V4O3F9 [P1]
functional: r²SCAN+U
valence band effective density of states N<sub>v</sub> at 300 K: 4.8e+20 per cm³
E(VB) − E(VB−1) in the spin channel of the valence-band maximum: 0.03 eV
energy distance to the opposite-spin VBM: 2.47 eV

InTi<sub>3</sub>O [Pm-3m]
functional: DFT-r2SCAN
intraband plasma frequency: 3.89 eV
Fermi-surface rms average of v<sub>F</sub>: 3.70 ×10⁵ m/s
ρλ: 12.2 ×10⁻¹⁶ Ω m²
current spin polarisation P: 13 %

NpBi<sub>2</sub>Cs<sub>3</sub>Se<sub>6</sub> [C2/m]
functional: r²SCAN+rVV10
convex hull distance ΔE<sub>hull</sub>: 0.0 meV per atom
atomisation energy per atom: 3.60 eV/atom
D<sub>calc</sub>: 6.27 g cm⁻³
ΔE<sub>f</sub> with SOC: -1.150 eV/atom

Ta6MoMn5 [Cmmm]
functional: DFT-r2SCAN
reflectance at a wavelength of 450 nm: 61 %
reflectance at a wavelength of 550 nm: 60 %
reflectance at a wavelength of 633 nm: 58 %
reflectance at a wavelength of 650 nm: 58 %

AgIrMg<sub>2</sub> [Fm-3m]
functional: DFT-r2SCAN
density of states at the Fermi energy: 0.33 per eV per atom

Sr<sub>2</sub>BaTeSeS [P1], SL with (m, n) = (1, 1)
functional: MACE-MPA-0+D3(BJ) (machine-learned potential)
E<sub>f</sub>: -2.0 eV/atom

HfZn<sub>2</sub>O<sub>4</sub> [P4<sub>1</sub>22], (100) surface plane
functional: DFT-r2SCAN
E<sub>surf</sub>: 1.0 J m-2

Al<sub>2</sub>O<sub>3</sub>-TiO<sub>2</sub>-SiO<sub>2</sub> glass (molar ratio 51.5:30.3:18.2)
functional: r²SCAN+rVV10
remark: a learned potential made the glass; this method failed its lab check; its conductivities tend to be low
Allen–Feldman thermal conductivity κ<sub>AF</sub> at 300 K: 1.33 W/(m·K)
thermal diffusivity α at 300 K: 0.544 mm²/s

CoCuTlCl<sub>5</sub> [P1]
functional: DFT-HSE06
computed energy band gap: 1.9 eV

Te<sub>44</sub>Si<sub>40</sub>Ge<sub>16</sub> glass
functional: DFT-r2SCAN
remark: a learned potential made the glass
low-frequency dielectric constant: 16.090

Rb<sub>4</sub>Sr<sub>4</sub>AsPBi<sub>2</sub> [I4mm]
functional: r²SCAN+SOC
computed minimum direct band gap: 0.827 eV

Te<sub>54.5</sub>Se<sub>24.5</sub>Sb<sub>21</sub> glass
functional: DFT-HSE06
remark: a learned potential made the glass
computed gap without tail states: 1.229 eV

Ga<sub>4</sub>PtNi<sub>3</sub> [R3]
functional: DFT-r2SCAN
real part ε<sub>1</sub> of the complex permittivity for 633 nm light: 6.7
imaginary relative permittivity (2nk) at 633 nm: 27

scheelite-type KTcO4 [I41/a], Cl on O's site
functional: r²SCAN with HSE06 band edges
(0/+) defect level above the top of the valence band: 2.83 eV
(0/+) defect level below the bottom of the conduction band: 1.94 eV
(-/0) defect level above the top of the valence band: 4.41 eV
(-/0) defect level below the bottom of the conduction band: 0.36 eV

Ge<sub>0.125</sub>Ni<sub>0.875</sub>O [Fm-3m], configurationally random alloy
functional: r²SCAN+U
mean absolute spin magnetic moment within Ni atomic spheres: 1.65 μ_B

Au2Bi3 [P21/m]
functional: r²SCAN+rVV10
Au–Bi nearest-neighbor distance: 2.81 Å

In<sub>2</sub>Pt<sub>9</sub>Sc [P4/mmm]
functional: DFT-r2SCAN
absolute value of eQV_zz/h at the indium nucleus: 13.2 MHz
highest-frequency In NQR line: 2.20 MHz

PtF<sub>4</sub>(110) covered by PbTi<sub>3</sub>O<sub>7</sub>(001)
functional: r²SCAN+rVV10 with HSE06 band edges
hole barrier from PbTi<sub>3</sub>O<sub>7</sub> into PtF<sub>4</sub>: 1.06 eV
electron barrier from PtF<sub>4</sub> into PbTi<sub>3</sub>O<sub>7</sub>: 1.04 eV

Au(111) on top of Sr<sub>4</sub>As<sub>2</sub>O(101), fit 2
functional: r²SCAN+rVV10
remark: this method failed a lab check: work of separation
work of interfacial separation: 1.38 J m-2

PtCo<sub>4</sub>Nb [F-43m]
functional: TM
N(E) within ~0.2 eV of E<sub>F</sub>: 1.444 states/eV per atom
DOS spin polarization near E<sub>F</sub>: -69.13 %
max. atomic spin moment m<sub>s</sub>: 1.465 μ_B

Cs2NaBiBr6 [Fm-3m]
functional: r²SCAN shifted to the HSE06 gap with spin–orbit coupling
direct absorption onset at α = 10 μm⁻¹: 3.37 eV
optical absorption coefficient for vertical transitions at a wavelength of 589 nm: 0.00 per μm
photovoltaic efficiency limit of a 0.5 μm film from direct optical transitions: 1.7 %

NaBC<sub>6</sub>H<sub>3</sub>F<sub>5</sub> [P2<sub>1</sub>], p-type carriers
functional: HSE06 with spin–orbit coupling
S at carrier concentration 1e+18 cm⁻³ and T = 900 K: 816 uV/K
S at carrier concentration 1e+19 cm⁻³ and T = 900 K: 618 uV/K
S at carrier concentration 1e+20 cm⁻³ and T = 900 K: 419 uV/K
S at carrier concentration 1e+21 cm⁻³ and T = 900 K: 220 uV/K

TlAsS<sub>2</sub>O<sub>8</sub> [R-3]
functional: DFT-r2SCAN
average Bader volume of Tl: 30.4 Å³
average Bader volume of As: 11.3 Å³
average Bader volume of S: 3.6 Å³
average Bader volume of O: 15.4 Å³

Nb2V3Ru3 [Cmmm]
functional: r²SCAN-L
N(E) within ~0.2 eV of E<sub>F</sub>: 0.860 states/eV per atom